{"compound": "La2N2S", "space_group": "C2/c, no. 15", "method": "r2SCAN", "mean La on-site force constant [N/m]": 159, "mean N on-site force constant [N/m]": 245, "mean S on-site force constant [N/m]": 89}
{"compound": "FeMnO8P2", "space_group": "Pmn2_1, no. 31", "method": "r²SCAN+U", "mean Mn on-site force constant [N/m]": 304, "mean Fe on-site force constant [N/m]": 256, "mean P on-site force constant [N/m]": 969, "mean O on-site force constant [N/m]": 347}
{"compound": "BBaNaO3", "space_group": "C2/m, no. 12", "method": "r2SCAN", "mean Na on-site force constant [N/m]": 58, "mean Ba on-site force constant [N/m]": 111, "mean B on-site force constant [N/m]": 607, "mean O on-site force constant [N/m]": 274}
{"compound": "As2CuO8Sr2", "space_group": "C2/m, no. 12", "method": "r2SCAN", "mean Sr on-site force constant [N/m]": 99, "mean Cu on-site force constant [N/m]": 233, "mean As on-site force constant [N/m]": 807, "mean O on-site force constant [N/m]": 255}
{"compound": "Ba5CrN5", "space_group": "C2/m, no. 12", "method": "r²SCAN+rVV10", "mean Ba on-site force constant [N/m]": 89, "mean Cr on-site force constant [N/m]": 721, "mean N on-site force constant [N/m]": 171}
{"compound": "Ge2Rh2Tb", "space_group": "I4/mmm, no. 139", "method": "r2SCAN", "mean Tb on-site force constant [N/m]": 77, "mean Rh on-site force constant [N/m]": 199, "mean Ge on-site force constant [N/m]": 183}
{"compound": "YAlGeO5", "space_group": "Pbam", "method": "r2SCAN", "mean Y on-site force constant [N/m]": 234, "mean Al on-site force constant [N/m]": 339, "mean Ge on-site force constant [N/m]": 505, "mean O on-site force constant [N/m]": 263}
{"compound": "FrYbCl3", "space_group": "Pm-3m", "method": "r²SCAN+rVV10", "mean Fr on-site force constant [N/m]": 21, "mean Yb on-site force constant [N/m]": 107, "mean Cl on-site force constant [N/m]": 53}
{"compound": "half-Heusler HoNiSb", "method": "r2SCAN", "mean Ho on-site force constant [N/m]": 152, "mean Ni on-site force constant [N/m]": 93, "mean Sb on-site force constant [N/m]": 149}
{"compound": "O8Pb2TeU", "space_group": "P2_1/c, no. 14", "method": "r2SCAN", "mean Pb on-site force constant [N/m]": 93, "mean U on-site force constant [N/m]": 674, "mean Te on-site force constant [N/m]": 656, "mean O on-site force constant [N/m]": 185}
{"compound": "ordered Mg0.75Cd0.125Zn0.125O", "space_group": "P4/mmm, no. 123", "method": "r2SCAN", "mean Mg on-site force constant [N/m]": 152, "mean Cd on-site force constant [N/m]": 271, "mean Zn on-site force constant [N/m]": 169, "mean O on-site force constant [N/m]": 172}
{"compound": "La2O2(O2)", "space_group": "C2/m", "method": "r2SCAN", "mean La on-site force constant [N/m]": 204, "mean O on-site force constant [N/m]": 152}